formula & space group & method & remark & result \\
\hline
AlIn$_{2}$As$_{2}$Sb & P3m1 & revPBE+D3(BJ) & - & conventional cell volume (6 atoms) 168.4 Å³ \\
CdPbSSe & P3m1 & DFT (LDA) & - & unit cell volume 123.4 Å³; number of atoms in the cell 4 \\
SnMgN$_{2}$O$_{8}$ & C2/m & DFT-PBEsol & - & conventional cell volume (Z = 2) 245.3 Å³ \\
Ca$_{2}$BaAs$_{2}$ & P$\bar{3}$m1 & DFT-PBEsol & - & unit cell volume (Z = 1) 159.5 Å³ \\
TiScN$_{2}$ & R$\bar{3}$m & DFT (r2SCAN) & - & cell volume (hexagonal axes) 123.6 Å³; number of formula units Z 3 \\
BiPtS & P2$_{1}$3 & DFT (LDA) & - & volume of the conventional unit cell (Z = 4) 242.9 Å³; volume per atom 20.24 Å³ \\
Al$_{2}$AsSb & P3m1 & DFT (LDA) & - & unit cell volume (4 atoms) 101.1 Å³ \\
ZrHfCl$_{8}$ & I$\bar{4}$m2 & r2SCAN+rVV10 & - & unit cell volume 445.8 Å³; number of atoms in the cell 20 \\
ScGe2SbSeS4 & Cm & DFT (LDA) & - & volume of the unit cell 387.8 Å³; number of atoms in the cell 18 \\
Ca$_{3}$ScNBiSb & C2/c & PET-OMat-S (machine-learned potential) & - & cell volume V (28 atoms) 700.6 Å³ \\
VNbO4 & Cmmm & DFT-PBEsol & - & volume of the unit cell 129.7 Å³; number of atoms in the cell 12 \\
MoO2 & Fm-3m & DFT-PBEsol & doubtful & cell volume V (12 atoms) 117.7 Å³ \\
Hg2PbTe3 & Cmc21 & PET-MAD-S 1.6+D3(BJ) (machine-learned potential) & - & conventional cell volume (24 atoms) 913.8 Å³ \\
Au$_{2}$IrCr & P4/mmm & MACE-MPA-0 (machine-learned potential) & - & unit cell volume 64.32 Å³; number of atoms in the cell 4 \\
Pd$_{4}$NiCu$_{5}$Rh$_{2}$ & I4mm & DFT-PBEsol & - & volume of the conventional unit cell 307.4 Å³; number of formula units Z 2 \\
aluminum telluride & Cc & r2SCAN+rVV10 & - & unit-cell volume 634.4 Å³; number of atoms in the cell 20; volume per atom 31.72 Å³ \\